Calculated properties

With DFT-r2SCAN, we obtain for matlockite (PbClF) (P4/nmm) a strongest Raman line of 163 cm-1, a strongest Raman line percent of area of 38, a strongest Raman line efficiency of 170 ×10⁻⁹ per cm per sr, a total Raman efficiency of 460 ×10⁻⁹ per cm per sr and a mean electronic permittivity of 4.28.
With r2SCAN+rVV10 and r2SCAN, we obtain for C5H9DyN2O8 (C222_1) a strongest Raman line of 79 cm-1 and a mean electronic permittivity of 2.49.
Calculations on Zn2TeO5 (C2/c) with DFT-r2SCAN yield a strongest Raman line of 728 cm-1, a strongest Raman line percent of area of 63, a strongest Raman line efficiency of 820 ×10⁻⁹ per cm per sr, a total Raman efficiency of 1300 ×10⁻⁹ per cm per sr and a mean electronic permittivity of 4.16.